formula & space group & case & theory & result \\
\hline
monoclinic indium monoselenide & - & phosphorus atom occupying a selenium lattice site (P$_{Se}$) & r2SCAN+rVV10 with HSE06 band edges & ε(−1/+1) − E$_v$ 0.23 eV; E$_c$ − ε(−1/+1) 1.34 eV \\
AsCuPtSe$_2$ & No. 36 & - & r2SCAN & g(E$_F$) 0.098 per eV per atom \\